Computed values

- amorphous Sn29In28Al25Ga18 oxide: r2SCAN+rVV10 (remark: a learned potential made the glass) density 5.68 g/cm³
- WMo2Te6 in P3m1: r2SCAN+rVV10 electron effective mass 0.68 m_0
- Ba2Ca2SiGeTe8 in Pm, #6: DFT (PBEsol) lowest zone-centre optic mode frequency (negative when imaginary) -49.12 cm⁻¹
- WRh5 in Amm2: r2SCAN meta-GGA unscreened free-carrier plasma energy ħω_p 5.46 eV, minimum unscreened plasma energy over polarizations 3.44 eV, position of the lowest plasmon resonance 9.99 eV, plasmonic quality factor −ε1/ε2 at 633 nm 0.25, solar absorptance of an opaque sample 28 %, fraction of daylight transmitted by a 10-nm-thick film 9 %
- NaAg3HfS4 in Imm2, #44: DFT (PBEsol) electron effective mass 0.35 m_0
- CaN2Cl2 in C2/m, #12: r2SCAN+rVV10 calculated bandgap 6.08 eV
- Mn3Pd12Si in P4/mmm, #123: r2SCAN meta-GGA net spin moment 0.92 μ_B/atom
- BaCa5Ag2 in Immm, #71: r2SCAN meta-GGA V/N 37.6 Å³ per atom
- BiCdS2Br in C2/m, #12, N(S) defect, crystallographic site 4i, (x, y, z) = (0.08, 0, 0.76): r2SCAN with HSE06 band edges (remark: further charges may be stable) unpaired electron count at charge 0 1, unpaired electron count at charge -1 0.00
- Sr2Cu3AgAs4 in P-4m2, #115: r2SCAN meta-GGA modulus of rigidity 31.5 GPa, E-modulus 83.5 GPa, Poisson's coefficient ν 0.32, density 6.60 g/cm³, bulk modulus B 79.0 GPa, universal anisotropy index A^U 0.37
- PbInBr3 in P21/m, #11: HSE06 hybrid DFT calculated bandgap 2.71 eV
- huanzalaite (MgWO4), gap: HSE06, wavelength: 1000, thickness: 500: r2SCAN with independent particles and HSE06's gap, where absorption reaches 1 per μm (remark: by direct transitions alone, 0.09 eV above the indirect gap) threshold energy hν for an absorption coefficient of 1 per micron 5.05 eV
- Fe3O4 in C2/m, #12: r2SCAN+U ΔHf -1.61 eV/atom; vs experiment: Fe3O4 (magnetite, Fd-3m): formation enthalpy = -1120.9 kJ/mol (298.15 K)
- VPt4 in I4/m, #87, (110) surface plane, t_film = 4.3 Å: DFT (PBEsol) surface energy per unit area 2.60 J m⁻²
- Pt2Te3 in R-3m, #166: r2SCAN meta-GGA transport spin polarisation Pt (negative for minority spin) 0.00 %, smallest principal value of the plasma frequency tensor 2.45 eV, ħω_p (largest principal component) 4.17 eV, ρλ product 26.2 10⁻¹⁶ Ω m², ρ0λ along the optimal transport axis 20.5 10⁻¹⁶ Ω m², worst-axis ρλ product 58.5 10⁻¹⁶ Ω m²
- Zn (0001) on top of InGaSb2 (100) [zincblende (110)]: r2SCAN+rVV10 minimum atom–atom distance between film and substrate 2.75 angstrom, interface dipole barrier -0.15 eV
- CrPt3 in I4/mmm, #139, Ni(Pt) defect (site 1 of 2), 1 in every 24 substituted: r2SCAN meta-GGA (remark: doubtful) density of states within about 0.4 eV of the Fermi energy 0.973 states/eV per atom, spin polarisation near the Fermi level -4.24 %, total magnetic moment per cell 0.450 Bohr magnetons, largest single-site spin moment (m_max) 3.237 Bohr magnetons
- C22H18 in P-1, #2: r2SCAN+rVV10 n(C 2p) per atom summed over filled states 3.1, VBM-referenced center of mass of the occupied C 2p partial DOS -5.34 eV, n(H 1s) per atom summed over filled states 0.7, VBM-referenced center of mass of the occupied H 1s partial DOS -5.95 eV
- Zr3NiIr2GaAl2 in Amm2, (011) surface, ending in half a plane of Ga over ZrNiAl: r2SCAN meta-GGA work function 4.27 eV
- CdPd2PtO6 in Cmmm: r2SCAN meta-GGA mean atoms-in-molecules (AIM) basin volume for Cd 13.6 Å^3, mean atoms-in-molecules (AIM) basin volume for Pd 11.5 Å^3, mean atoms-in-molecules (AIM) basin volume for Pt 16.8 Å^3, mean atoms-in-molecules (AIM) basin volume for O 10.4 Å^3
- ScPb in Pnma, #62: r2SCAN+SOC ΔHf -0.47 eV/atom
- TlTaS4 in C2/c, #15: r2SCAN+rVV10 shifted to the HSE06 gap calculated absorption onset relative to the band gap 0.00 eV, threshold energy for direct absorption of 10 per micrometer 2.26 eV, direct absorption coefficient at 589 nm 8.2 per μm, ideal solar cell efficiency η (thickness L = 0.5 μm, direct absorption) 29.1 %
- Cd3BeS4 in P-43m, #215, N(S) defect: r2SCAN with HSE06 band edges (remark: further charges may be stable) ZPL of the conduction-band-to-defect transition (initial charge state 0) 1.99 eV, relaxation energy for electron capture in charge state 0 0.30 eV, average phonon energy ⟨ħω⟩ for electron trapping at a defect of charge 0 45 meV, lower limit on the Huang–Rhys factor for electron capture by a center of charge 0 6.6, classical CC-diagram barrier to nonradiative electron trapping by a defect of charge 0 2.44 eV, photoluminescence peak energy for radiative recombination of a conduction-band electron with the defect in charge state 0 1.70 eV
- Ba4PbO5 in I4, #79: r2SCAN meta-GGA lowest zone-centre optic mode frequency (negative when imaginary) -65.77 cm⁻¹
- RuH in Fm-3m, #225: r2SCAN meta-GGA n(Ru 4d) per atom summed over filled states 7.3, EF-referenced center of mass of the occupied Ru 4d partial DOS -3.19 eV, n(H 1s) per atom summed over filled states 1.0, EF-referenced center of mass of the occupied H 1s partial DOS -8.54 eV
- Ba2La2CoTe2O12 in R-3, at 600 K: r2SCAN+U lattice thermal conductivity (kL) 1.5 W m-1 K-1, κL (isotopically pure) 1.5 W m-1 K-1, polycrystalline lattice thermal conductivity (100 nm grain size) 1.3 W m-1 K-1, thermal diffusivity α (lattice only) 0.52 mm²/s, heat capacity at constant volume (Cv) 2.81 MJ/(m³ K), specific-heat-weighted anharmonic phonon linewidth in percent of frequency 5.9
- zinc-blende AlAs in F-43m, #216, O(As)–V(As) center: HSE06 hybrid DFT (remark: the host may rearrange around O_As–v_As(0); O_As–v_As can rearrange into a lower defect) pairing energy for (O(As)-V(As))[0] formed from O(As)[+1] + V(As)[-1] (positive if bound) 1.31 eV
- skutterudite IrP3 in Im-3, Ge on P's site, in the growth that favours it most: r2SCAN with HSE06 band edges E_form at the VBM (q = 0) 0.14 eV, E_form at the VBM (q = -1) 0.15 eV
- BaMg2 in Fd-3m, #227: r2SCAN meta-GGA elastic tensor component C11 39.5 GPa, elastic tensor component C12 14.5 GPa, elastic tensor component C44 10.4 GPa
- V2W3Sn in Cmmm, #65: PBEsol+DMFT largest long-lived d-shell local moment in the paramagnetic state 0.089 Bohr magnetons, maximum equal-time d-shell moment 1.726 Bohr magnetons, QP mass enhancement 1.057
- LiCuRu2O6 in Cm: HSE06 hybrid DFT calculated bandgap 0.00 eV
- BaPd3In in Imma, #74: r2SCAN meta-GGA orbital-resolved DOS at EF for Ba 5d (eV⁻¹ per Ba atom) 0.17, orbital-resolved DOS at EF for Pd 4d (eV⁻¹ per Pd atom) 0.13, orbital-resolved DOS at EF for In 5s (eV⁻¹ per In atom) 0.036, orbital-resolved DOS at EF for In 5p (eV⁻¹ per In atom) 0.49